chalcopyrite ZnSiP2 [I-42d], interstitial Si, in the growth that favours it most by r²SCAN with HSE06 band edges => formation energy with the Fermi level at midgap 4.34 eV
rhombohedral Sr₇Zr(BO₃)₆ [R3̄], Dy_Sr, 3a site, fractional coordinates 0, 0, 0, growth limit where the defect forms most readily by r²SCAN with HSE06 band edges (remark: further charges may be stable) => formation energy with the Fermi level at midgap -0.73 eV
AgGeSiP3 [Cm], Al on Si's site, in the growth that favours it most by r²SCAN with HSE06 band edges => formation energy with the Fermi level at midgap -0.04 eV
monoclinic Cu₂InGaTe₂Se₂ [C2], V_Te, at the chemical potential limit most favorable to the defect by r²SCAN+rVV10 with HSE06 band edges (remark: further charges may be stable) => formation energy with the Fermi level at midgap 2.14 eV
tetragonal Ag₂MgSiS₄ [I4̄], F_S, at the chemical potential limit most favorable to the defect by r²SCAN with HSE06 band edges => formation energy with the Fermi level at midgap 1.74 eV
tetragonal Mg₂Cd₃Se₅ [I4̄m2], Seᵢ, at the chemical potential limit most favorable to the defect by r²SCAN+rVV10 with HSE06 band edges => formation energy with the Fermi level at midgap 1.58 eV
monoclinic LaSe₂ [P2₁/c], I_Se, lattice site 4e (0.5, 0.68, 0.38), growth environment where the defect forms most readily by r²SCAN+rVV10 with HSE06 band edges (remark: further charges may be stable) => formation energy with the Fermi level at midgap 1.45 eV
tetragonal SrAu₂S₂ [I4₁/amd], V_Sr, at the chemical potential limit most favorable to the defect by r²SCAN+rVV10 with HSE06 band edges (remark: further charges may be stable) => formation energy with the Fermi level at midgap 0.58 eV
Ba4MgSi2N6 [Fddd], Si on Mg's site, in the growth that favours it most by r²SCAN with HSE06 band edges (remark: further charges may be stable) => formation energy with the Fermi level at midgap 2.01 eV
2H-MoSe₂, Mo_Se, at the chemical potential limit most favorable to the defect by r²SCAN+rVV10 with HSE06 band edges (remark: The perfect crystal gains by a distortion that a defect or a carrier set off in another calculation, so it is probably unstable at 0 K, and these numbers are for the undistorted form) => formation energy with the Fermi level at midgap 3.69 eV
orthorhombic SrCa₂Te₃ [Immm], V_Ca, at the chemical potential limit most favorable to the defect by r²SCAN+rVV10 with HSE06 band edges => formation energy with the Fermi level at midgap 0.78 eV
trigonal MoSeS [P3̄m1], S_Mo, at the chemical potential limit most favorable to the defect by r²SCAN+rVV10 with HSE06 band edges (remark: further charges may be stable) => formation energy with the Fermi level at midgap 3.70 eV